Calculated properties

crystal, symmetry, observed, theory, result
LiBaP, P63/mmc, -, r2SCAN+rVV10, energy above the convex hull 0.0 meV atom⁻¹; atomization energy per atom 3.58 eV/atom; density 3.82 g/cm^3
monoclinic NaFe3(SO4)2(OH)6, C2, "NaFe3(SO4)2(OH)6 (natrojarosite, R-3m): density 3.18 g/cm³", r2SCAN+U, energy above the convex hull 0.0 meV atom⁻¹; density 3.14 g/cm^3
hexagonal Ba3Sr3Sb2P4, P-62m, -, r2SCAN+rVV10, energy above the convex hull 35 meV atom⁻¹; atomization energy per atom 3.91 eV/atom; density 4.30 g/cm^3; spin-orbit-corrected formation energy per atom -1.220 eV/atom
RaPb(SO4)2, Pmc21, -, DFT-r2SCAN, energy above the convex hull 9 meV atom⁻¹; atomization energy per atom 4.73 eV/atom; density 6.04 g/cm^3; spin-orbit-corrected formation energy per atom -1.958 eV/atom